Formula & Symmetry & Method & Result \\
\hline
NaSr3Cl7 & Cmcm & r²SCAN+rVV10 & DOS effective mass m_d* of the conduction band 0.45 mₑ; effective density of states in the conduction band at room temperature 7.6e+18 cm⁻³; energy distance from the lowest conduction band to the next 0.63 eV; m_h* 1.7 mₑ; effective hole mass for density of states calculations 7.4 mₑ; N_V (300 K) 5.1e+20 cm⁻³ \\
Hf2ON2 & P21/c & DFT (r2SCAN) & DOS effective mass m_d* of the conduction band 0.76 mₑ; effective density of states in the conduction band at room temperature 1.7e+19 cm⁻³; energy distance from the lowest conduction band to the next 0.20 eV; m_h* 0.82 mₑ; effective hole mass for density of states calculations 0.82 mₑ; N_V (300 K) 1.9e+19 cm⁻³ \\
VO2(IO3) & Cc & r²SCAN+rVV10 & DOS effective mass m_d* of the conduction band 6.4 mₑ; effective density of states in the conduction band at room temperature 4e+20 cm⁻³; energy distance from the lowest conduction band to the next 0.86 eV; m_h* 3.5 mₑ; effective hole mass for density of states calculations 8.8 mₑ; N_V (300 K) 6.5e+20 cm⁻³ \\
KCaCrO4 & P21/m & r²SCAN+U & DOS effective mass m_d* of the conduction band 3.0 mₑ; effective density of states in the conduction band at room temperature 1.3e+20 cm⁻³; energy offset of the next same-spin conduction band 0.17 eV; separation between the spin-up and spin-down conduction band minima 0.81 eV; m_h* 11 mₑ; effective hole mass for density of states calculations 8.1 mₑ \\